First-principles data

According to r²SCAN+rVV10, a-Al<sub>2</sub>O<sub>3</sub>-HfO<sub>2</sub>-SrO (molar ratio 37.9:55.2:6.9) (remark: a learned potential made the glass) has a volumetric mass density of 6.167 g/cc, an E of 143.744 GPa, a mean cationic coordination number ⟨CN⟩ of 5.378, an avg. bond length of 2.001 Å and an energy of formation ΔE<sub>f</sub> of -3.441 eV per atom. According to PBEsol, Sc<sub>2</sub>RuZn<sub>2</sub> [I4/mmm, no. 139] (remark: without LO-TO splitting) has a highest Γ-point phonon frequency of 307 cm⁻¹. At the r2SCAN level, NaGaO<sub>2</sub> (sodium metagallate) [R-3m, no. 166] shows a root-mean-square displacement of Na along one axis at 0 K of 0.057 Å, a root-mean-square displacement of Ga along one axis at 0 K of 0.035 Å and a root-mean-square displacement of O along one axis at 0 K of 0.052 Å. At the r²SCAN+rVV10 level, Ag2ICl2 [Immm] shows a total solar absorptance of an opaque surface of 60 %, an energy width ΔE of the hyperbolic window of 1.24 eV and an average interband dielectric loss factor ε″ over the 800–2500 nm band of 5.7. At the r²SCAN + spin-orbit coupling level, K<sub>3</sub>AsF<sub>6</sub> [P2<sub>1</sub>/c, no. 14] shows a spin-splitting energy ΔE (VB) of 0.00 meV, a valence-band spin-splitting coefficient α of 0.00 eV Å, a SOC-induced conduction-band spin splitting of 0.00 meV and a conduction-band spin-splitting coefficient α of 0.00 eV Å. According to r2SCAN, ScZr<sub>3</sub>Sb<sub>2</sub> [I4mm, no. 107] has an imaginary part of the interband dielectric function at 3 eV of 12 and an imaginary part of the interband dielectric function at 5 eV of 11. According to HSE06, Ba<sub>3</sub>SiI<sub>2</sub> [Fddd, no. 70] has a theoretical minimum direct energy gap of 0.58 eV. According to r²SCAN+U, at the ground state's structure, NaLi<sub>2</sub>SrCaPN<sub>4</sub> [P2<sub>1</sub>, no. 4] (site: Sr) has an estimated energy of the trivalent cerium 5d state below the bottom of the conduction band of 0.50 eV.